| Crystal | Symmetry | Case | Theory | Lowest zone-center optical phonon frequency (negative if imaginary) [1/cm] |
|---|---|---|---|---|
| Hg$_4$Zn$_2$S$_3$Se$_3$ | P3m1, no. 156 | (0001) biaxial strain, ε = -1.5% | Stillinger-Weber (force field) | 26.92 |
| Y$_2$TeH$_4$ | R$\bar{3}$m, no. 166 | - | vdW-DF-cx | 111.5 |